DFT results

* HfPtZn2 [Fm-3m]: MACE-MPA-0 (machine-learned potential) lowest optical phonon frequency at Γ (imaginary shown as negative) 54.98 1/cm
* orthorhombic vanadium disilicide [Fddd]: r2SCAN meta-GGA lowest optical phonon frequency at Γ (imaginary shown as negative) 208.0 1/cm
* cubic NaBaHgBi intermetallic [F4̄3m]: DFT (PBEsol) lowest optical phonon frequency at Γ (imaginary shown as negative) 45.01 1/cm, signed birefringence (n_ε − n_ω) 0.000
* TiNbGaAl [Pmmm]: DFT (PBEsol) lowest optical phonon frequency at Γ (imaginary shown as negative) 169.2 1/cm